* Cd1 Dy4 Rh1 (space group F$\bar{4}$3m): r²SCAN number of interstitial electrons per formula unit 0.05
* Au3 Ba1 Ga4 (space group P4/mmm): r²SCAN ε$_{1}$ at 633 nm -17, imaginary part of the dielectric function at 633 nm 22